First-principles data

According to r2SCAN, tetragonal ZrScF7 [#113] has a ΔHf of -4.08 eV/atom.
According to LDA, trigonal ordered Hf0.5Ti0.5S2 [#164] has an arithmetic mean of the Voigt and Reuss shear moduli of 33.45 GPa, a Young's modulus (Voigt–Reuss–Hill average) of 80.05 GPa, an elastic constant C11 of 151.0 GPa, an elastic constant C12 of 27.56 GPa, an elastic constant C13 of 9.30 GPa and an elastic constant C33 of 54.35 GPa.